Computed values

Q: What does r²SCAN give for OsTcSb4(0 1 0) in P2/m?
A: The workfunction is 4.6 eV.

Q: What does r²SCAN give for Pt2ScLaGe2(0001) in P-3m1?
A: The workfunction is 1.7 eV.

Task: estimate the r²SCAN result for the (001) surface of Zr2CoSi2 in C2/m (8.2 Å film).
Answer: workfunction 3.3 eV

Task: estimate the r²SCAN result for an atomically thin sheet of AgNb2F12 in P-1 (1-layer-thick film).
Answer: workfunction 8.6 eV

Task: estimate the r²SCAN result for MgCu2-type Fe2Sc(1 0 0).
Answer: workfunction 3.5 eV

Task: estimate the GGA-PBEsol result for SnGaSr(10-14) in P6_3/mmc.
Answer: workfunction 3.7 eV

Q: What does r²SCAN give for the (0001) surface of Nb2InC MAX phase in P63/mmc (ending in In over Nb)?
A: The workfunction is 4.1 eV.

Task: estimate the r²SCAN+rVV10 result for La4Se3S(1 1 0) in Cmmm (top layer SeS, then 2 La).
Answer: workfunction 5.2 eV

Q: What does r²SCAN give for OsSi2(1 1 0) in Cmce?
A: The workfunction is 4.9 eV.

Q: What does r²SCAN give for ReZnSr2O6(1 1 2) in I4/m?
A: The workfunction is 3.9 eV.

Task: estimate the r²SCAN result for the (111) surface of SmRh3B in Pm-3m (ending in SmRh3 over B).
Answer: workfunction 4.2 eV

Q: What does r²SCAN give for the (110) surface of Ca5AuZn2 in I4/mcm (ending in 2 Ca over Ca2Au2)?
A: The workfunction is 2.9 eV.